First-principles data

Crystal	Symmetry	Case	Method	Result	experiment
triclinic C14H12N2O4Pb	P-1	-	r2SCAN+rVV10	me* (DOS) 4.9 m₀; effective DOS Nc (T = 300 K) 2.7e+20 per cm³; energy difference between the first and second conduction bands 0.01 eV; effective mass of a hole (m*h) 27 m₀; density of states effective mass of holes 11 m₀; effective density of states for holes at T = 300 K 9.2e+20 per cm³	-
Sc3MgRh2	P4/mmm	-	linear response in r2SCAN	electron-phonon mass enhancement parameter λ 0.18	-
orthorhombic ZrAlCuS4	Imma	n-type carriers	HSE06 + SOC	peak τ-scaled power factor σS²/τ at 300 K 3.2 ×10¹⁰ W/(m K² s); peak τ-scaled power factor σS²/τ at 600 K 10 ×10¹⁰ W/(m K² s); peak τ-scaled power factor σS²/τ at 900 K 20 ×10¹⁰ W/(m K² s)	-
Ba4IrAu	I4/mcm	-	r²SCAN	Vzz at the Ba nucleus -1.45 ×10²¹ V/m²; unsigned quadrupole coupling constant (QCC) of Ba 8.29 MHz; highest ν_NQR(Ba) 4.45 MHz	-
tetragonal Au4AgTa	P4/mmm	-	r²SCAN	CIE 1976 lightness 83; a* 5; colour coordinate b* 15; colour coordinate C* (CIELAB) 16	-
monoclinic SnFeLaCaO6	Pc	-	r2SCAN+U	net magnetic moment μ 0.00 μ_B/atom	-
tetragonal Cu2Ca3O4Br2	I4/mmm	-	r2SCAN+U+rVV10	NN Cu–O separation 1.92 Å; NN Ca–O separation 2.45 Å; NN Cu–Br separation 2.95 Å	-
rhombohedral ZnPt4Zr2Mg	R-3m	R-3m site ordering, fraction of unlike pairs = 50%	r²SCAN	average DOS within approximately ±0.4 eV of the Fermi level 0.444 states/eV per atom; energy relative to the R-3m ordering with 100% unlike pairs 39.49 meV/atom	-
Ag2CuF5	Pbam	-	r²SCAN	net magnetic moment μ 0.25 μ_B/atom	-
monoclinic Nd2CeLa3N6	C2/m	-	r²SCAN	per-atom electron population of the occupied Ce(4f) states 0.9; occupied Ce 4f band centre relative to EF -1.75 eV; per-atom electron population of the occupied Nd(5d) states 1.5; occupied Nd 5d band centre relative to EF -2.53 eV; per-atom electron population of the occupied N(2p) states 4.0; occupied N 2p band centre relative to EF -2.44 eV	-
tetragonal HfO2	I4/m	-	PBE0	computed Eg (direct) 7.21 eV; density ρ 7.34 g/cm³; energy relative to competing phases 119 meV/atom	HfO2 (phase not stated): smallest direct gap = 5.9 eV; HfO2 (tetragonal, P42/nmc): density = 10.1 g/cm³
Hg2CdZnS4	I-42m	-	r2SCAN+rVV10	formation energy from the elements -0.54 eV/atom	-